First-principles data

Task: estimate the band alignment in G0W0 (on r²SCAN's bands) result for the (100) TlCdGaS₄ surface [I4̄].
Answer: surface G0W0 ionization potential 8.11 eV and G0W0 electron affinity of the most stable surface 5.63 eV